## layered hexagonal MgMoN<sub>2</sub>, -4.5% (10-10) biaxial strain
AM05 results
energy relative to the unstrained cell: 77.25 meV/atom
mean in-plane stress, positive in tension: -30.76 GPa

## PbSiO<sub>3</sub> in Pm-3m, (001) in-plane biaxial strain of -4.5%, no out-of-plane cell relaxation
BLYP results
energy relative to the unstrained cell: 62.73 meV/atom
mean in-plane stress, positive in tension: -22.94 GPa

## Ga5N3As2 in R3m, -2% biaxial strain in the (10-10) plane
CHGNet 0.3.0 (machine-learned potential) results
energy relative to the unstrained cell: 3.946 meV/atom
mean in-plane stress, positive in tension: -1.878 GPa

## Ca<sub>2</sub>MgN<sub>2</sub> in C2/m, (001) in-plane biaxial strain of +1%, no out-of-plane cell relaxation
AM05 results
energy relative to the unstrained cell: 1.695 meV/atom
mean in-plane stress, positive in tension: 1.657 GPa

## SnSeTe, 2D sheet, biaxially strained in plane by +1%
rev-vdW-DF2 results
energy relative to the unstrained cell: 1.541 meV/atom
mean in-plane stress, positive in tension: 1.057 N/m

## beta-BeO, +1.5% (110) biaxial strain
r²SCAN+D3(BJ) results
energy relative to the unstrained cell: 4.925 meV/atom
mean in-plane stress, positive in tension: 7.324 GPa

## Lu<sub>2</sub>PdAg in P4/mmm, +0.5% uniaxial deformation along [110]
MACE-MPA-0 (machine-learned potential) results
energy relative to the unstrained cell: 0.145 meV/atom
uniaxial stress, positive in tension: 0.427 GPa

## MgCd<sub>3</sub>S<sub>4</sub> in R3m, -1.5% (10-10) biaxial strain
GGA-PBEsol results
energy relative to the unstrained cell: 2.729 meV/atom
mean in-plane stress, positive in tension: -1.205 GPa

## SrCu<sub>6</sub>F<sub>8</sub> in R-3, (0001) in-plane biaxial strain of +2.25%, no out-of-plane cell relaxation
MACE-MPA-0 (machine-learned potential) results
energy relative to the unstrained cell: 5.048 meV/atom
mean in-plane stress, positive in tension: 2.595 GPa

## LiTaO3 in R-3c, +4.5% shear strain between [0001] and [1-100]
GGA-PBEsol results
energy relative to the unstrained cell: 7.514 meV/atom
shear stress: 5.037 GPa

## rock-salt YN in Fm-3m, -1.5% (111) biaxial strain
MACE-MPA-0+D3(BJ) (machine-learned potential) results
energy relative to the unstrained cell: 7.950 meV/atom
mean in-plane stress, positive in tension: -6.024 GPa

## Mg<sub>2</sub>CuAlSe<sub>4</sub> in I-42m, -3% (100) biaxial strain
PET-OMAD-S (machine-learned potential) results
energy relative to the unstrained cell: 7.798 meV/atom
mean in-plane stress, positive in tension: -1.793 GPa

## antiperovskite Ba3SnO in Pm-3m, +1.5% biaxial strain in the (001) plane
WC results
energy relative to the unstrained cell: 3.748 meV/atom
mean in-plane stress, positive in tension: 1.242 GPa

## Sr<sub>2</sub>Mg<sub>3</sub>O<sub>5</sub> in Immm, -0.8% uniaxial deformation along [001]
GGA-PBEsol results
energy relative to the unstrained cell: 0.507 meV/atom
uniaxial stress, positive in tension: -1.599 GPa

## Pd7Cd in Fm-3m, -1.2% biaxial strain in the (110) plane
PET-OMat-S (machine-learned potential) results
energy relative to the unstrained cell: 3.036 meV/atom
mean in-plane stress, positive in tension: -2.547 GPa

## Mg<sub>3</sub>Sb<sub>2</sub> in P-3m1, +0.5% uniaxial deformation along [0001]
r²SCAN results
energy relative to the unstrained cell: 0.160 meV/atom
uniaxial stress, positive in tension: 0.399 GPa